DFT results

crystal  symmetry  method  remark  total magnetic moment [μB per formula unit]
TaMoFe<sub>4</sub>  F-43m  DFT-r2SCAN  -  9.75
Fe2AuBr8  C2/m  r2SCAN+U+rVV10  -  0.00
BaRhSi  Pnma  optB86b-vdW  -  0.00
Sr<sub>2</sub>La<sub>2</sub>CoW<sub>2</sub>O<sub>12</sub>  R-3m  r2SCAN+U  -  3.00
Ca5Mn5O13  P4/m  DFT-r2SCAN  not the ground state  19.00
La<sub>2</sub>CdSe<sub>4</sub>  P2/c  r2SCAN+rVV10  -  0.00
FePtNi<sub>2</sub>  Pmma  DFT-PBE  another spin order may be lower  4.70
Ca<sub>3</sub>NpO<sub>6</sub>  R-3  DFT-r2SCAN  -  0.00
La5Sn2Sb2  Cmce  r2SCAN+rVV10  -  0.00
Pd<sub>11</sub>Ag<sub>24</sub>Te  P1  DFT-r2SCAN  -  0.00
hexagonal InMnLa3S7  P63, no. 173  DFT-r2SCAN  -  0.00
Cs2PoI6  Fm-3m  r2SCAN+rVV10  -  0.00
Ta<sub>9</sub>O<sub>21</sub>(PO<sub>4</sub>)  I-4  DFT-r2SCAN  -  0.00
Ni<sub>2</sub>MnGeO<sub>6</sub>  P-1  r2SCAN+U  -  0.00
CoNiSi<sub>2</sub>  P2<sub>1</sub>/m  DFT-r2SCAN  -  0.50
Rh<sub>3</sub>Co<sub>5</sub>  Pmm2  DFT-PBEsol  another spin order may be lower  9.50
tetragonal TlFe7N2  P4/mmm, no. 123  SOGGA  another spin order may be lower  12.40
millerite (NiS)  R3m  LAK  in its own antiferromagnetic order  0.00
Pm<sub>3</sub>Al  P6<sub>3</sub>/mmc  DFT-r2SCAN  4f moments left out; the magnetic order is undecided  0.27
Nd<sub>2</sub>NiO<sub>4</sub>  I4/mmm  DFT-PBE  not the ground state  6.91
CaMg<sub>12</sub>Zn<sub>23</sub>O<sub>36</sub>  Cm  r2SCANh  -  0.00
L12 AgAu3  Pm-3m  DFT-r2SCAN  -  0.00
CuMn<sub>2</sub>F<sub>6</sub>  P2  r2SCAN+U  -  4.00
Sr<sub>3</sub>BN<sub>3</sub>  P4/mmm  r2SCAN+rVV10  -  0.00
CrMn<sub>4</sub>Co<sub>10</sub>Ga<sub>5</sub>  R-3m  DFT-PBE  other calculations of this phase find no net moment  19.4
Hf<sub>2</sub>VS<sub>4</sub>Te<sub>2</sub>  Cm  HSE03  another spin order may be lower  1.75
GdBi<sub>15</sub>Te<sub>16</sub>Se<sub>16</sub>  P1  r2SCAN+rVV10  the magnetic order is undecided  7.00
CaCu5-type lanthanum pentanickel  P6/mmm  DFT-PBE  -  1.44
Y<sub>2</sub>BiSbO<sub>7</sub>  C222<sub>1</sub>  DFT-r2SCAN  -  0.00
Mn<sub>3</sub>VAs<sub>3</sub>  C2/m  DFT-PBE  another spin order may be lower  7.62
Mg<sub>2</sub>ZnS<sub>3</sub>  Cmc2<sub>1</sub>  DFT-HSE06  -  0.00
NiFe3O6  Cmmm  DFT-HSE06  doubtful: the k-mesh, or the interpolation on it, may be too coarse; another spin order may be lower  5.4